Computed values

1. tetragonal W2Ca3N6 (I4/mmm), biaxially strained by -3.6% in the (001) plane: PET-MAD-S 1.6 (machine-learned potential) min. optical phonon freq. at Γ (imag. as negative) 17.23 1/cm
2. trigonal AlIn2NSb2 (P3m1): PBEsol ΔHf 0.08 eV atom⁻¹